DFT results

Co3Si (Fm-3m) by optB88-vdW → magnetic moment 3.56 μB per formula unit
Ta2HfGeC2 (P63/mmc) by r²SCAN → total magnetic moment per formula unit 0.00 Bohr magnetons
GaFeN2F6 (Ima2) by r2SCAN+U → magnetic moment 0.00 μB/formula unit
stoiberite (V2Cu5O10) by r2SCAN+U+rVV10 → total spin moment 0.00 μB per formula unit
ScAuO2 (R-3m) by HSE06 → total magnetic moment 0.00 μB/formula unit
IrMnLi2O6 (C2) by r2SCAN+U → net moment per formula unit 0.00 μB
BiSc2O (P4/nmm) by r²SCAN → total magnetic moment 0.99 μB per formula unit
Ag2FeSnS4 (I-42m) by r²SCAN → magnetic moment 0.00 μB per formula unit